tetragonal WPd$_{5}$Cu$_{4}$ [P4/mmm] by r2SCAN+SOC (remark: doubtful: it includes the strain energy of another functional's geometry) => energy of formation -0.08 eV per atom
cubic CaPbY$_{4}$O$_{8}$ [F$\bar{4}$3m] by DFT-r2SCAN => energy of formation -3.38 eV per atom
triclinic KPuSn$_{2}$F$_{8}$ [P$\bar{1}$] by r2SCAN+U => energy of formation -3.08 eV per atom
LiRhPtGa [F-43m] by DFT-r2SCAN => energy of formation -0.73 eV per atom
ErTmF6 [Fm-3m] by DFT-r2SCAN => energy of formation -4.45 eV per atom
monoclinic Hf$_{2}$NbC$_{2}$ [C2/c] by DFT-r2SCAN => energy of formation -0.80 eV per atom
Ni2Pd3Cu4 [C2/m] by DFT-r2SCAN => energy of formation -0.01 eV per atom
orthorhombic Ca$_{6}$Ga$_{2}$Bi [Immm] by DFT-r2SCAN => energy of formation -0.53 eV per atom
hexagonal LaC$_{8}$ [P6/mmm] by optB86b-vdW => energy of formation -0.10 eV per atom
half-Heusler ZrCoSb by DFT-r2SCAN => energy of formation -0.77 eV per atom
orthorhombic Ag$_{2}$MgGeS$_{2}$Se$_{2}$ [Fmm2] by AM05 => energy of formation -0.44 eV per atom
trigonal Cu$_{2}$Zn$_{3}$ [P$\bar{3}$m1] by DFT-r2SCAN => energy of formation -0.04 eV per atom [experiment: Cu2Zn3 (phase not stated): formation enthalpy -16 kcal/mol (298 K)]
MgNi2O4 [I41/amd] by DFT-r2SCAN => energy of formation -1.61 eV per atom
NaIn(AsO4)F [C2/c] by DFT-r2SCAN => energy of formation -1.97 eV per atom
triclinic Pt$_{6}$Ag$_{3}$AuCu$_{4}$ [P1] by DFT-r2SCAN => energy of formation -0.04 eV per atom
yttrium hypocarbide electride by HSEsol => energy of formation -0.39 eV per atom